Simulation summary

triclinic C7H6BrN3O4S2 (space group No. 1) by DFT-LDA (remark: doubtful) => harmonic average of the effective mass of holes over crystal directions 4.992 m_e
tetragonal Y2IrSi2 (space group No. 127) by r2SCAN meta-GGA => EFG V_zz (Y) -1.40 ×10²¹ V/m², EFG V_zz (Si) 2.11 ×10²¹ V/m², EFG asymmetry parameter η at the Si site 0.99
rhombohedral Co2Ag2Cu3 (space group No. 160), at 6 GPa by PET-OMat-S (machine-learned potential) => V/N 13 Å³ per atom
tetragonal Cu3Hg2Ga3Ge4Te16 (space group No. 81) by perturbation theory (r2SCAN) => electronic dielectric constant supplied to AMSET 11.9
tetragonal Ni3RhPt4 (space group No. 139) by r2SCAN meta-GGA => ρ × λ (worst axis) 8.23 ×10⁻¹⁶ Ω m², degree of transport spin polarisation -16 %
monoclinic CeTiO3Cl (space group No. 12) by r2SCAN+U => electron m* (∥ b) 4.7 m_e, electron effective mass along a 12 m_e
tetragonal ordered WGe0.5Si1.5 (space group No. 99) by BEEF-vdW => ΔH_f -0.2 eV atom⁻¹
orthorhombic Ca3Ag2Au9 (space group No. 71) by r2SCAN meta-GGA => Ag 4d electron count per atom (filled states) 9.9, mean energy of the filled silver 4d states measured from the Fermi level -4.73 eV, Au 5d electron count per atom (filled states) 9.8, mean energy of the filled gold 5d states measured from the Fermi level -4.34 eV
tetragonal Cu3PS4 (copper thiophosphate) (space group No. 121) by r2SCAN+rVV10 => bulk modulus K 93 GPa
GdCd3 (space group P63/mmc) by HLE17 => density of electronic states g(E) within roughly 0.2 eV on either side of the Fermi level 1.882 states/eV per atom, near-E_F spin polarization -73.39 %, maximum site-projected spin moment 6.574 μ_B
trigonal Sr3Mn2TiO9 (space group No. 164), at 300 K by r2SCAN+U => median mean free path of heat carriers 9.3 nm, κ-weighted median phonon speed 3.9 km s⁻¹, median heat-carrier lifetime 3.5 ps
tetragonal BeGeP2(112) surface (space group No. 122) by r2SCAN meta-GGA (remark: may be polar) => γ_surf 1.3 J/m2
orthorhombic HgZn5Te6 (space group No. 21) by DFT (PBEsol) => lowest ω_opt(Γ) (< 0 if imaginary) 33.60 cm^-1
tetragonal RbCuF5 (space group No. 123) by r2SCAN meta-GGA => magnetic moment 0.0 μB/atom
monoclinic SnVPt2Se8 (space group No. 10) by HSE06 hybrid DFT => density of electronic states g(E) within roughly 0.4 eV on either side of the Fermi level 0.214 states/eV per atom, near-E_F spin polarization 32.77 %, maximum site-projected spin moment 1.846 μ_B
Nb2W2VC5 (space group P3m1) by rSCAN => ΔH_f -0.2 eV atom⁻¹
tetragonal V5RhSi2 (space group No. 115) by r2SCAN meta-GGA => shear elastic modulus 130 GPa, Young's modulus E 326 GPa, Poisson ratio 0.26, volumetric mass density 6.74 g cm⁻³, hydrostatic bulk modulus 222 GPa, universal anisotropy index A^U 0.08
tetragonal ZrTiPd (space group No. 129), -0.8% biaxial strain in the (001) plane by MACE-MPA-0 (machine-learned potential) => lowest ω_opt(Γ) (< 0 if imaginary) 69.91 cm^-1
monoclinic C7H5P (space group No. 7), +0.5% uniaxial strain along [010] by HSE06+D3 (remark: doubtful: the cell may not be fully relaxed) => ⟨ε_⊥⟩ 0.007 %
orthorhombic Li2Ba2BiSb (space group No. 74) by LAK (remark: doubtful) => electron effective mass m* 0.53 m_e
AlB2-type yttrium diboride by r2SCAN meta-GGA => ħω_p 5.2 eV, rms Fermi velocity √⟨v_F²⟩ 0.67 ×10⁶ m/s, total DOS at the Fermi level (both spins) 0.28 per eV per atom, electron–phonon coupling constant λ 0.41, transport e-ph coupling strength (λ_tr) 0.47, phonon energy at which the cumulative transport electron-phonon coupling reaches half its total 47 meV
CsLi2HoI6 (space group R-3) by r2SCAN+rVV10 => ΔH_f -1.5 eV atom⁻¹
orthorhombic CdNiSnO4 (space group No. 74) by r2SCAN+U shifted to the HSE06 gap => long-wavelength refractive index 1.99, optical permittivity ε_opt 3.98, n at 589 nm 2.06, birefringence Δn at long wavelengths 0.044, optical anisotropy Δn (589 nm) 0.048, lowest photon energy with direct absorption coefficient α_dir ≥ 1 μm⁻¹ 3.28 eV
orthorhombic ordered BaTe0.75Se0.25 (space group No. 65) by r2SCAN+rVV10 shifted to the HSE06 gap => long-wavelength refractive index 2.30, optical permittivity ε_opt 5.31, n at 589 nm 2.50, birefringence Δn at long wavelengths 0.002, optical anisotropy Δn (589 nm) 0.003, lowest photon energy with direct absorption coefficient α_dir ≥ 1 μm⁻¹ 2.69 eV
tetragonal LaScSb (space group No. 139) by r2SCAN+rVV10 => Sb 5s electron count per atom (filled states) 1.5, mean energy of the filled antimony 5s states measured from the Fermi level -9.77 eV, Sb 5p electron count per atom (filled states) 3.8, mean energy of the filled antimony 5p states measured from the Fermi level -3.04 eV
monoclinic C16H10CoN12 (space group No. 12) by r2SCAN+rVV10 => ΔE_hull 283 meV per atom, cohesive energy per atom 5.23 eV atom⁻¹, volumetric mass density 1.64 g cm⁻³
cubic Sr3Rh4Zn4 (space group No. 217) by r2SCAN meta-GGA => ΔH_f -0.4 eV atom⁻¹
rhombohedral Ca2NiRh (space group No. 160) by r2SCAN+rVV10 => density of states at the Fermi level 0.95 per eV per atom
tetragonal SrRh4Ge6 (space group No. 121) by r2SCAN meta-GGA => Rh 4d electron count per atom (filled states) 8.4, mean energy of the filled rhodium 4d states measured from the Fermi level -3.34 eV, Ge 4s electron count per atom (filled states) 1.5, mean energy of the filled germanium 4s states measured from the Fermi level -8.98 eV, Ge 4p electron count per atom (filled states) 2.6, mean energy of the filled germanium 4p states measured from the Fermi level -3.57 eV
trigonal Mg3Au (space group No. 165) by r2SCAN meta-GGA => Au 5d electron count per atom (filled states) 9.8, mean energy of the filled gold 5d states measured from the Fermi level -5.28 eV
C24H44Cu2O10 (space group P-1) by HSE06 hybrid DFT => calculated bandgap 4.1 eV
tetragonal WFePt2 (space group No. 123) by DFT-LDA => V/N 14 Å³ per atom